First-principles data

Calculations on BaZr2F10 (C2/c) with r2SCAN yield a linear strain along a (%) per 1% increase in volume of 0.42, a relative change in lattice constant b (%) for a volume expansion of 1% of 0.40 and an axial strain ε_c (%) at a volume strain of 1% of 0.15.